Calculated properties

Crystal	Space group	System	Method	Remark	Result	experiment
CsYFeS3	P21/m	-	r2SCAN+rVV10	-	electron effective mass m_n* (density of states) 9.4 m0; N_c at 300 K 7.2e+20 cm^-3; ΔE to next CB (same spin) 0.23 eV; hole effective mass 13 m0; DOS effective mass m*_DOS (holes) 8.7 m0; N_V (300 K) 6.5e+20 cm^-3	-
NaCl-type strontium telluride	-	substitutional O impurity at the Te site	DD-RSH-CAM	further charges may be stable	(2+/0) level relative to the valence band maximum 0.30 eV; (2+/0) level's depth below the conduction band minimum 2.61 eV	-
Ho3Pd3Ga8	Immm	(123)-oriented surface	DFT-r2SCAN	-	surface energy σ 1.3 J/m²	-
bismuth oxysulfide	P-3m1	p-type transport	HSE06 + SOC	-	maximum PF/τ at 300 K 23 ×10¹⁰ W/(m K² s); maximum PF/τ at 600 K 58 ×10¹⁰ W/(m K² s); maximum PF/τ at 900 K 82 ×10¹⁰ W/(m K² s)	-
GaCrO3	C2/m	-	DFT-HSE06	-	calculated E_g (direct) 4.56 eV; theoretical density 5.35 g cm⁻³; energy above the lowest-energy combination of other phases -10 meV/atom	-
SrHf2F10	C2/c	-	DFT-r2SCAN	-	formation energy relative to the convex hull 24 meV/atom; cohesive energy per atom 5.91 eV per atom; theoretical density 5.55 g cm⁻³; heat of formation with spin-orbit effects included -4.116 eV per atom	-
Y3NiIr	C2/m	-	DFT-r2SCAN	-	DOS at E_F with SOC 0.81 per eV per atom; atomization energy per atom with SOC 5.21 eV per atom	-
half-Heusler ScNiSb	F-43m	at 600 kelvin	DFT-r2SCAN	-	third-order force as a percentage of the second-order force for classical thermal displacements 20; percent of heat-carrying phonon scattering due to four-phonon processes 8; Wigner coherence term as a percentage of total κ_L 1	-
Li2CoPt6Ga3	I4/mmm	double counting: fixed, bands: r2scan, kelvin: 600	r2SCAN+DMFT at 600 K with a fixed double counting	-	percentage of magnetic-ion-derived states at the poorer edge of the DMFT gap E_g, reported as 0 if E_g is zero or set by a wide band 0.00 %	-
TiSHCl	R3m	(0001) plane strained biaxially by -1.6%	r2SCAN+D3(BJ)	-	directionally averaged hole effective mass (harmonic mean) 0.999 m0; total energy per atom referenced to zero strain 6.007 meV/atom; average of the two in-plane principal stresses (tension taken as positive) -4.262 GPa	-
C12H8AgN5O3	C2	P = 2 GPa	r2SCAN+D3(BJ)	doubtful	directionally averaged hole effective mass (harmonic mean) 3.971 m0	-
Ta5Nb2W5	C2/m	-	DFT-r2SCAN	-	mean atoms-in-molecules (AIM) basin volume for Ta 15.8 Å3; mean atoms-in-molecules (AIM) basin volume for Nb 14.9 Å3; mean atoms-in-molecules (AIM) basin volume for W 18.9 Å3	-
BaSrAuIn	Amm2	-	DFT-r2SCAN	-	real relative permittivity (n² − k²) at 633 nm -4.9; imaginary permittivity ε″ at 633 nm 8.3	-
Ca2MgIr3Si4	P-4m2	-	DFT-r2SCAN	-	real relative permittivity (n² − k²) at 633 nm -10; imaginary permittivity ε″ at 633 nm 11	-
LuAP	Imma	(130)-oriented surface, terminated by a half-occupied layer of LuO, with O beneath, from the bulk band edges	DFT-HSE06	-	valence band maximum below the vacuum level 7.1 eV	-
ordered Ba0.5Sr0.5As3	Cm	-	r2SCAN + SOC	The undoped crystal's own electrons and holes change the coefficient by 10 μV/K or more up to 10²⁰ per cm³ at 300 K, up to 10²⁰ at 600 K and up to 10²⁰ at 900 K, and the second set's often at heavier doping and lower temperature too. Those values, of which some even have their sign reversed, hang on the overlap, and on giving electrons and holes the same relaxation time. r2SCAN can close a real gap. HSE06 gives these bands a gap of 0.03 eV	undoped conductivity σ divided by scattering time τ at 300 K 17 ×10¹⁸ per Ω m s; undoped conductivity σ divided by scattering time τ at 600 K 20 ×10¹⁸ per Ω m s; undoped conductivity σ divided by scattering time τ at 900 K 25 ×10¹⁸ per Ω m s	-
RaB2H6	R3m	-	r2SCAN+rVV10	-	splitting of the top two valence bands 1.11 eV	-
RbAlAs2O7	P-1	-	DFT-r2SCAN	-	formation energy relative to the convex hull 0.0 meV/atom; cohesive energy per atom 4.70 eV per atom; theoretical density 4.06 g cm⁻³	density 4.09 g/cm³ (triclinic, calculated from lattice parameters, X-ray diffraction)
In4SiS4	Cc	-	r2SCAN + SOC	-	r2SCAN+SOC band gap 0.98 eV	-
TiNiP2	Pnma	-	DFT-r2SCAN	-	optical reflectivity R at 450 nm 43 %; optical reflectivity R at 550 nm 48 %; optical reflectivity R at 633 nm 50 %; optical reflectivity R at 650 nm 51 %	-
GaCrV2O6	R3	-	r2SCAN+U	-	C11 355 GPa; C12 185 GPa; C13 159 GPa; C33 339 GPa; C44 68.7 GPa; C14 4.1 GPa	-
TaNi4Pd	F-43m	-	DFT-r2SCAN	-	reflection dip wavelength λ_dip 490 nm; reflectivity at the bottom of the spectral dip 52 %	-
La4TeSe3At4	Cm	-	HSE06+D3(BJ)	-	calculated minimum direct band gap 2.909 eV; directionally averaged hole effective mass (harmonic mean) 0.502 m0; arithmetic mean of the Voigt and Reuss shear moduli 9.59 GPa; modulus of elasticity (Hill average) 25.80 GPa; VRH Poisson's ratio 0.345	-
Sc3Ir2Ga3	P-62m	-	DFT-r2SCAN	-	4p-projected electron count per Ga site in the occupied bands 2.2; occupied Ga 4p band center relative to the Fermi level -2.89 eV	-
Na2MnGeF6	R3	-	r2SCAN+U	-	2p-projected electron count per F site in the occupied bands 5.7; mean energy of the filled fluorine 2p states measured from the valence band edge -4.53 eV	-
DyCo(CN)6·4H2O	Cmcm	-	r2SCAN+rVV10	-	root-mean-square displacement of Dy along one axis at 298 K 0.091 angstrom; root-mean-square displacement of Co along one axis at 298 K 0.090 angstrom; root-mean-square displacement of C along one axis at 298 K 0.115 angstrom; root-mean-square displacement of O along one axis at 298 K 0.164 angstrom; root-mean-square displacement of N along one axis at 298 K 0.149 angstrom; root-mean-square displacement of H along one axis at 298 K 0.223 angstrom	-
Ag2Mg2TeO6	C2/m	-	r2SCAN shifted to the HSE06 gap	-	photon energy hν at the 1 per micron onset of direct absorption 4.26 eV; calculated absorption onset energy minus bandgap 1.64 eV; photon energy hν at the 10 per micron onset of direct absorption 4.99 eV; direct absorption coefficient at 589 nm 0.00 per μm; limiting efficiency of a 0.5-micrometre-thick solar cell based on the direct absorption spectrum 0.9 %	-
Rb6Au4BrCl	I4/mmm	in the unit cell of Cs6Au4BrCl	GW (G0W0 from r2SCAN)	-	calculated E_g 2.6 eV	-
vanadium antimonate	Pnna	-	DFT-r2SCAN	-	m_e*[010] 2.2 m0; effective mass of electrons along the crystallographic a axis 4.2 m0; c-axis electron effective mass 4.4 m0	-
KMnBiCl6	P312	spins alternating (0001) planes	DFT-PBEsol	-	maximum site-projected spin moment 4.407 μ_B; E − E_FM (FM-initialized reference) -0.55 meV per Mn atom	-
Sr3RuIO9	R-3	-	DFT-r2SCAN	-	theoretical density 5.37 g cm⁻³; cohesive energy per atom 4.62 eV per atom	-
Ca4Al3CrSiBO14	P1	-	DFT-HSE06	-	calculated E_g (direct) 3.90 eV	-